Calculated properties

Formula, Symmetry, Functional, Result
IrSnS4, C2/m, r²SCAN+D3(BJ), unit cell volume 243.2 Å³; number of formula units Z 2
ε-Ag3Sn, Pmmn, CHGNet 0.3.0 (machine-learned potential), unit cell volume 156.0 Å³; number of atoms in the cell 8
Sc11Pd4Al9, Cmmm, r2SCAN meta-GGA, unit-cell volume (48 atoms) 907.7 Å³
Ni3Ga2GeSi3, Cm, r2SCAN meta-GGA, cell volume V (Z = 2) 248.6 Å³